Simulation summary

When monoclinic strontium iron nitride (Sr₂FeN₂) in C2/m is calculated with r2SCAN meta-GGA, the convex hull distance ΔE_hull is 14 meV/atom, the cohesive energy is 4.30 eV/atom and the D_calc is 4.70 g/cc.